Computed values

Compound; Symmetry; Functional; Result
MnFe₅(PO₄)₆; P1, #1; r2SCAN+U; "elastic constant (C45) -6.3 GPa; elastic constant (C46) 7.1 GPa; elastic constant (C56) 18.2 GPa"
α-Y₂NCl₃; -; r2SCAN; "elastic constant (C11) 112 GPa; elastic constant (C12) 44.4 GPa; elastic constant (C13) 38.5 GPa; elastic constant (C22) 106 GPa; elastic constant (C23) 24.7 GPa; elastic constant (C33) 152 GPa"
NiSb₂F₁₂; P1̄, #2; r2SCAN+U+rVV10; "elastic constant (C45) 0.7 GPa; elastic constant (C46) -1.4 GPa; elastic constant (C56) -5.4 GPa"
YMgAuGa; F4̄3m, #216; r2SCAN; "elastic constant (C11) 104 GPa; elastic constant (C12) 68.2 GPa; elastic constant (C44) 38.7 GPa"
Ag₃Ga₃SiSe₈; P4̄, #81; r2SCAN+rVV10; "elastic constant (C11) 69.9 GPa; elastic constant (C12) 38.2 GPa; elastic constant (C13) 44.2 GPa; elastic constant (C33) 59.1 GPa; elastic constant (C44) 20.1 GPa; elastic constant (C66) 22.8 GPa"
Pt3ZnB; R-3m; r2SCAN; "elastic constant (C11) 330 GPa; elastic constant (C12) 159 GPa; elastic constant (C13) 116 GPa; elastic constant (C33) 260 GPa; elastic constant (C44) 44.7 GPa; elastic constant (C14) 1.0 GPa"
Sc₄FeRh₅; P4/mmm, #123; r2SCAN; "elastic constant (C11) 252 GPa; elastic constant (C12) 117 GPa; elastic constant (C13) 105 GPa; elastic constant (C33) 261 GPa; elastic constant (C44) 64.4 GPa; elastic constant (C66) 65.9 GPa"
C₂H₈Ag₂ClN₅O₃S₂; P1̄, #2; r2SCAN+rVV10; "elastic constant (C44) 11.5 GPa; elastic constant (C55) 9.9 GPa; elastic constant (C66) 6.1 GPa; elastic constant (C14) -4.6 GPa; elastic constant (C15) -1.9 GPa; elastic constant (C16) -1.0 GPa"
C₃H₄N₃ORbS₃; P1̄, #2; r2SCAN+rVV10; "elastic constant (C45) -3.9 GPa; elastic constant (C46) 0.0 GPa; elastic constant (C56) 1.5 GPa"
Ca₆Si₂ON; Fm3̄m, #225; r2SCAN; "elastic constant (C11) 113 GPa; elastic constant (C12) 40.0 GPa; elastic constant (C44) 51.3 GPa"
Rb₂AgSbS₄; P2₁/c, #14; r2SCAN+rVV10; "elastic constant (C11) 37.0 GPa; elastic constant (C12) 17.1 GPa; elastic constant (C13) 15.3 GPa; elastic constant (C22) 45.7 GPa; elastic constant (C23) 20.6 GPa; elastic constant (C33) 41.2 GPa"
C₉H₆O₈Pb₂; P1̄, #2; r2SCAN+rVV10; "elastic constant (C45) 5.3 GPa; elastic constant (C46) -2.2 GPa; elastic constant (C56) 0.0 GPa"